Simulation summary

crystal; symmetry; method; result
ReGaSi; I4mm; r2SCAN; "conventional cell volume 81.72 Å³; number of atoms in the cell 6"
Ba2ZrTiO6; P4/mmm; PBEsol; unit cell volume (10 atoms) 136.0 Å³
Sc6Zn2AlIn3; I4mm, tetragonal; PBEsol; unit cell volume (24 atoms) 478.2 Å³
SNF; P-42_1c, tetragonal; PET-MAD-S 1.6+D3(BJ) (machine-learned potential); "cell volume V 338.5 Å³; number of formula units Z 8; volume per atom 14.10 Å³"
La3S4; R-3m, rhombohedral; r2SCAN+rVV10; "unit cell volume (hexagonal axes) 594.2 Å³; number of atoms in the cell 21"
RbLiO; Pnma; PBE; "volume of the conventional unit cell 213.1 Å³; number of atoms in the cell 12"
Ge3Si3N8; R3, rhombohedral; PET-OMat-S (machine-learned potential); "unit cell volume (hexagonal axes) 448.4 Å³; number of atoms in the cell 42"
TiWAlC; P-3m1, trigonal; PET-MAD-S 1.6 (machine-learned potential); "unit cell volume 108.7 Å³; number of atoms in the cell 8; volume per atom 13.58 Å³"
Tl2SBr5Cl; I4mm; LDA; conventional cell volume (Z = 2) 469.7 Å³
delafossite CuRhO2; R-3m; PBEsol; volume of the conventional unit cell (hexagonal axes, Z = 3) 138.5 Å³
Al4NP2Sb; Pmm2, orthorhombic; PET-OMAD-S (machine-learned potential); "unit-cell volume 151.6 Å³; number of formula units Z 1"
Ti3GaO; Cmcm, orthorhombic; r2SCAN; "unit-cell volume (Z = 4) 268.4 Å³; volume per atom 13.42 Å³"